First-principles data

| crystal | space group | system | functional | remark | result | experiment |
|---|---|---|---|---|---|---|
| HfMnGe | P-62m, hexagonal | - | r2SCAN + spin-orbit coupling | - | MAE per unit volume -3.13 MJ/m³; magnetic anisotropy energy (MAE) -0.97 meV per magnetic atom; net spin magnetization 0.66 T | - |
| bobierrite (Mg3(PO4)2·8H2O) | - | - | G₀W₀@r2SCAN, before the exciton | - | theoretical G₀W₀ quasiparticle gap (excitonic effects neglected) 8.80 eV | - |
| Y2MgZn | P4/mmm, tetragonal | - | r2SCAN | - | Y magnetic moment 0.10 μ_B; Mg magnetic moment 0.04 μ_B | - |
| P42/mnm Ti2N(110) on P41212 Ti5Si4(100) | - | - | r2SCAN+rVV10 | - | interfacial work of separation 3.80 J/m^2; smallest cross-interface atomic separation 2.45 Å; ΔΦ (Ti2N relative to Ti5Si4) -0.38 eV | - |
| Bi4O7 | P-1 | C on O's site, site 2i at 0.11 0.91 0.77, in equilibrium with the phases into which the crystal would decompose | r2SCAN with HSE06 band edges | further charges may be stable | formation energy with the Fermi level at midgap 5.83 eV | - |
| HfSe3(001) on a B6O(01-12) substrate | - | - | r2SCAN+rVV10 with HSE06 band edges | - | valence band offset (HfSe3 relative to B6O) 0.83 eV; conduction band offset (HfSe3 relative to B6O) -1.15 eV | - |
| NiIr3 | P4/mmm, tetragonal | - | r2SCAN | - | volume 13.3 Å³/atom | - |
| MnNi7Bi2As2 | I4/mmm | - | r2SCAN | - | Bi 6p PDOS per atom integrated over occupied states 3.2; E_F-referenced center of mass of the occupied Bi 6p partial DOS -3.51 eV; As 4s PDOS per atom integrated over occupied states 1.7; E_F-referenced center of mass of the occupied As 4s partial DOS -11.50 eV; As 4p PDOS per atom integrated over occupied states 3.7; E_F-referenced center of mass of the occupied As 4p partial DOS -3.86 eV | - |
| Mg3NiAl3Si2 | P-62m, hexagonal | - | r2SCAN | - | principal EFG component V_zz at the Mg site -0.59 ×10²¹ V/m²; η of the EFG at Mg 0.12; absolute value of the nuclear quadrupole coupling constant of magnesium 2.86 MHz; highest ν_NQR(Mg) 0.854 MHz; principal EFG component V_zz at the Ni site 3.88 ×10²¹ V/m²; η of the EFG at Ni 0.00 | - |
| BaSn6Bi2 | C2/m, monoclinic | - | r2SCAN+rVV10 | - | Ba 5d partial density of states at the Fermi level per eV per Ba atom 0.21; Sn 5s partial density of states at the Fermi level per eV per Sn atom 0.065; Sn 5p partial density of states at the Fermi level per eV per Sn atom 0.25; Bi 6s partial density of states at the Fermi level per eV per Bi atom 0.020; Bi 6p partial density of states at the Fermi level per eV per Bi atom 0.21 | - |
| paraelectric K2SeO4 | - | - | r2SCAN | has imaginary modes | highest polar LO phonon frequency 928 1/cm | - |
| demicheleite-(I) (BiSI) | Pnma, orthorhombic | - | r2SCAN+rVV10 and r2SCAN | - | Fröhlich polaron constant α of conduction electrons 1.58; electron-polaron binding energy E_b 25 meV; e⁻ polaron eff. mass 0.50 m₀; mean polar LO phonon energy 16 meV | - |
| I4/m Ta4N5(001) on Fm-3m CaSe(100) | - | - | r2SCAN+rVV10 with HSE06 band edges | this method failed a lab check: a barrier's change between two metals on one substrate | electron injection barrier 0.36 eV; hole injection barrier 2.49 eV | - |
| Ni(001)/corundum-structured Al2O3(01−12) interface | - | - | r2SCAN+rVV10 with HSE06 band edges | - | electron injection barrier 4.18 eV | Ni on Al2O3 (amorphous): Schottky barrier for electrons 2.9 eV (film, ALD oxide, Ni/Al2O3/Ni diodes, Fowler-Nordheim tunnelling) |
| Mg2NiWO6 | P2_1/c, monoclinic | - | r2SCAN+U | - | volume 10.1 Å³/atom | - |
| Sr2TiO4(001) on a Ba2CaWO6(110) substrate | - | - | r2SCAN+rVV10 with HSE06 band edges | - | valence band offset (Sr2TiO4 relative to Ba2CaWO6) 0.44 eV; conduction band offset (Sr2TiO4 relative to Ba2CaWO6) -0.27 eV | - |
| NiPd4Cu4 | I4/mmm | - | r2SCAN | - | ΔE_f -0.07 eV per atom | - |
| BaIn | Cmcm, orthorhombic | - | r2SCAN + spin-orbit coupling | The undoped crystal's own electrons and holes change the coefficient by 10 μV/K or more up to 10²¹ per cm³ at 300 K, up to 10²¹ at 600 K and up to 10²¹ at 900 K, and the second set's often at heavier doping and lower temperature too. Those values, of which some even have their sign reversed, hang on the overlap, and on giving electrons and holes the same relaxation time. r2SCAN can close a real gap. HSE06 gives these bands no gap | Seebeck coefficient along c at zero doping and T = 300 K 0 μV/K; Seebeck coefficient along c at zero doping and T = 600 K -6 μV/K; Seebeck coefficient along c at zero doping and T = 900 K -14 μV/K | - |
| Pu3Ga4Al7 | C2/m | - | r2SCAN | - | ⟨q_Bader⟩(Pu) 1.03 e; ⟨q_Bader⟩(Ga) -1.75 e; ⟨q_Bader⟩(Al) 0.56 e | - |
| LiScBr4 | P2/m, monoclinic | - | r2SCAN+rVV10 shifted to the HSE06 gap | - | refractive index extrapolated to infinite wavelength 1.95; optical dielectric constant 3.81; refractive index at 589 nm 2.01; zero-frequency electronic birefringence Δn(0) 0.090; birefringence (λ = 589 nm) 0.108; Abbe's number 21 | - |
| Ba2Pd7Al12 | P-6, hexagonal | - | r2SCAN | - | imaginary part of the interband dielectric function at 3 eV 15; imaginary part of the interband dielectric function at 5 eV 5.9 | - |
| PrCo2Ge2 | I4/mmm, tetragonal | - | r2SCAN | 4f moments left out | net magnetization 0.00 μ_B/atom | - |
| Cs2SiOS2 | P-1, triclinic | - | r2SCAN+rVV10 | - | average volume of cesium atoms by Bader partitioning 38.5 Å3; average volume of silicon atoms by Bader partitioning 4.6 Å3; average volume of oxygen atoms by Bader partitioning 16.5 Å3; average volume of sulfur atoms by Bader partitioning 39.5 Å3 | - |
| C14H12BrClN2O4 | P2_1, monoclinic | - | r2SCAN+rVV10 | - | electron effective mass m_e* along the b direction 4.5 m₀ | - |